Calculated properties

[r2SCAN+rVV10] tetragonal BiSc2O (space group P4/nmm): conventional cell volume (8 atoms) = 148.2 Å³, volume per atom = 18.53 Å³
[r2SCAN+rVV10] C6H5O2N (space group P-1): conventional cell volume = 254.5 Å³, number of formula units Z = 2
[HSE12s] Y2Rh3Si (space group R-3m): conventional cell volume (hexagonal axes) = 305.9 Å³, number of formula units Z = 3, volume per atom = 16.99 Å³
[PBEsol] monoclinic HfSi5C3Ge3 (space group Pm): conventional cell volume (12 atoms) = 182.0 Å³
[SCAN] trigonal PtRb2F6 (space group P-3m1): conventional cell volume (9 atoms) = 143.2 Å³
[r²SCAN] tetragonal BiMgTl (space group P4/nmm): conventional cell volume = 187.0 Å³, number of atoms in the cell = 6
[PET-MAD-S 1.6 (machine-learned potential)] K2Pt3Te4 (space group Fmmm): conventional cell volume (36 atoms) = 1101 Å³
[PBEsol] monoclinic LaSr2NaSe4 (space group P2/m): conventional cell volume = 228.5 Å³, number of formula units Z = 1, volume per atom = 28.57 Å³
[r²SCAN] cubic Co2Y2O7 (space group Fd-3m): conventional cell volume = 944.2 Å³, number of atoms in the cell = 88
[r²SCAN] orthorhombic ZnCd2NiMg2 (space group F222): conventional cell volume = 853.5 Å³, number of atoms in the cell = 48
[HSE06] orthorhombic Cu2LaSrO4 (space group Pmma): conventional cell volume = 240.8 Å³, number of atoms in the cell = 16
[PET-OMAD-S+D3(BJ) (machine-learned potential)] Be3ZnTe4 (space group P-43m): conventional cell volume (8 atoms) = 181.5 Å³